Formula & Symmetry & System & Method & Remark & Result \\
\hline
ordered Ba$_{0.25}$Sr$_{0.75}$Cl$_2$ & I4/mmm & - & r2SCAN+rVV10 & - & energy above hull 18 meV/atom; cohesive energy 4.49 eV/atom; density 3.26 g/cm³ \\
brownmillerite dicalcium aluminate & - & interstitial hydrogen atom & DD-RSH-CAM & - & transition level above valence band (+1/-1) 4.36 eV; transition level below conduction band (+1/-1) 2.78 eV \\
CaYAsS & R3m & - & r2SCAN shifted to the HSE06 gap & - & refractive index at long wavelengths 2.81; electronic permittivity 7.92; refractive index at 589 nm 3.40; birefringence at long wavelengths 0.128; birefringence at 589 nm 0.142; onset of direct absorption at 1 per μm 1.80 eV \\
Mg$_3$WO$_6$ & Pa$\bar{3}$ & - & DFT-r2SCAN & - & electron density of states mass 20 m_e; effective density of conduction states at 300 K 2.2e+21 per cm³; distance to the next conduction band 0.00 eV; hole mass 5.6 m_e; hole density of states mass 12 m_e; effective density of valence states at 300 K 1e+21 per cm³ \\
NaTl & Fd-3m & (111) surface & DFT-r2SCAN & - & work function 2.50 eV \\
CuAgGe$_2$N$_2$O$_2$ & Pm & - & MACE-MPA-0 (machine-learned potential) & - & shear modulus (Hill average) 34.38 GPa; Young's modulus (Hill average) 86.68 GPa; highest zone-centre vibration of the computed cell 766.0 cm⁻¹; energy of mixing from CuGeNO and AgGeNO in the Pmc21 structure -10.71 meV/atom; Poisson's ratio (Hill average) 0.261; longitudinal speed of sound in a polycrystal 4.485 km/s \\
Ba$_3$ScTi$_2$O$_9$ & P$\bar{3}$m1 & - & DFT-r2SCAN & - & log moment slope with log volume 0.07; hydrostatic bulk modulus 150 GPa \\
Ta$_2$Ru$_3$Si$_2$ & R3m & - & DFT-r2SCAN & - & volume 15.3 Å³ per atom \\
BaEr$_2$O$_4$ & Pnma & - & DFT-HSE06 & 4f levels left out & computed band gap 4.79 eV \\
CrB-type ThPt & - & - & DFT-r2SCAN & - & shear modulus 27.1 GPa; Young's modulus 76.1 GPa; Poisson ratio 0.40; density 14.4 g/cm³; hydrostatic bulk modulus 129 GPa; universal anisotropy index 1.5 \\
Ca3Ga8Al3 & Immm & - & DFT-r2SCAN & - & formation energy -0.39 eV per atom \\
cubic STO & Pm$\bar{3}$m & native oxygen interstitial, at the chemical potential limit most favorable to the defect & r2SCAN with HSE06 band edges & further charges may be stable; The perfect crystal gains by a distortion that a defect or a carrier set off in another calculation, so it is probably unstable at 0 K, and these numbers are for the undistorted form & formation energy with Fermi level at valence band top (charge 0) 2.72 eV; formation energy with Fermi level at valence band top (charge -1) 5.15 eV; formation energy with Fermi level at valence band top (charge -2) 6.97 eV \\
NiIr$_2$Cu & P4mm & - & DFT-r2SCAN & - & permittivity at 633 nm (ε1) -22; permittivity at 633 nm (ε2) 34 \\
Cs$_3$BiO$_3$ & P2$_1$3 & - & r2SCAN+rVV10 & - & elastic constant (C11) 28.3 GPa; elastic constant (C12) 17.6 GPa; elastic constant (C44) 10.7 GPa \\
film of tetragonal MgGeAs$_2$(110) on tetragonal AlInP$_2$(112) [zincblende (110)], fit 2 & - & - & r2SCAN+rVV10 with dielectric-dependent hybrid r2SCAN band edges & not checked against measurements & valence offset (film less substrate) 0.33 eV; conduction offset (film less substrate) -0.35 eV \\
MgZrGa & I4/mmm & - & DFT-r2SCAN & - & plasma frequency 3.98 eV; rms Fermi velocity 5.74 ×10⁵ m/s; resistivity times mean free path 18.2 ×10⁻¹⁶ Ω m²; lowest plasma frequency 2.36 eV; highest plasma frequency 4.58 eV; resistivity times mean free path along best axis 13.8 ×10⁻¹⁶ Ω m² \\
alpha-tungsten hexachloride & - & under 4 GPa & DFT (LDA) & - & computed band gap 1.04 eV \\
Ga$_2$CS & I$\bar{4}$2d & - & DFT-PBEsol & - & computed smallest direct gap 1.607 eV \\
K3SF & Pm-3m & - & DFT-r2SCAN & - & median energy of the optical transitions 6.542 eV \\
Sc$_2$Ni$_2$Al & C2/c & - & DFT-r2SCAN & - & elastic constant (C46) 1.4 GPa \\
Hf$_2$ZrNiPd$_3$As$_4$ & Pm & electrons & r2SCAN + SOC & The undoped crystal's own electrons and holes change the coefficient by 10 μV/K or more up to 10²¹ per cm³ at 300 K, up to 10²¹ at 600 K and up to 10²¹ at 900 K, and the second set's often at heavier doping and lower temperature too. Those values hang on the overlap, and on giving electrons and holes the same relaxation time. r2SCAN can close a real gap. HSE06 gives these bands no gap & highest power factor over relaxation time (300 K) 1.4 ×10¹⁰ W/(m K² s); highest power factor over relaxation time (600 K) 4.9 ×10¹⁰ W/(m K² s); highest power factor over relaxation time (900 K) 5.5 ×10¹⁰ W/(m K² s) \\
Ra$_2$PuO$_2$(PO$_4$)$_2$ & C2/m & - & DFT-r2SCAN & - & formation energy -2.94 eV per atom \\
potassium niobate & Pm & arsenic on the niobium site, site fraction 1/6 & MACE-MPA-0 (machine-learned potential) & - & substitution energy 6.25 eV \\
CsKInCl$_3$ & C2/m & - & r2SCAN+rVV10 & - & energy above hull 117 meV/atom; cohesive energy 3.18 eV/atom; density 3.16 g/cm³ \\